[HISS] MgHf3O4 (space group Pm-3m), on the lattice of MgHf3N4: calculated energy gap = 0.00 eV
[r2SCAN+rVV10] monoclinic Rb2CaCe2S6 (space group C2/m): abs(CQ) for Ca = 1.39 MHz, highest Ca NQR frequency = 0.293 MHz, principal component of the electric field gradient at the cerium site = 7.60 ×10²¹ V/m², quadrupole asymmetry parameter for cerium = 0.06
[DFT-HSE06] Sr3Ti2PbO9 (space group P-3m1): lowest Γ-point phonon frequency excluding acoustic modes (imaginary reported as negative) = -77.03 1/cm
[r2SCAN+U and HSE06] triclinic Ti2V2O7 (space group P1): electronic part of the relative permittivity (εel) = 4.93, ionic dielectric constant = 9.50, refraction index = 2.22, Δn = 0.465, normal-incidence reflectance below the band gap = 0.144, electronic polarisability = 18.0 Å³ per formula unit
[DFT-r2SCAN] cristobalite-like BPO4(100) surface: surface formation energy = 0.81 J m⁻²
[DFT-r2SCAN] tetragonal SrMg4In4 (space group P4_2/nmc): volume-specific absorption cross-section σ_abs/V of a small sphere in H₂O (400–700 nm) = 11 μm²/μm³, volume-specific absorption cross-section σ_abs/V of a small sphere in H₂O (700–1350 nm) = 2.8 μm²/μm³
[DFT-r2SCAN] tetragonal TaNb2Ge2(100) surface (space group P4/mbm), 6.8 Å film: D(E) averaged from about 0.2 eV below to about 0.2 eV above EF = 0.872 states/eV per atom
[r2SCAN+rVV10 and r2SCAN] hexagonal AgBiTeSe (space group P6_3mc): Frohlich coupling strength for holes = 1.44, stabilisation energy of the hole polaron = 24 meV, mean polar LO phonon energy = 16 meV